According to r²SCAN, the N_O-H_i complex in hexagonal lanthanum oxide (space group P-3m1, No. 164) (remark: N_O–H_i(+5) may not be converged) has a metastable ε(4+/5+) − E_v of 0.84 eV. At the r²SCAN level, F on O's site next to Ga on Hf's site in HfZrO4 (space group Pc) (an ordered alloy) (remark: the host may rearrange around F_O–Ga_Hf(-2)) shows a metastable ε(2-/-) − E_v of 3.99 eV.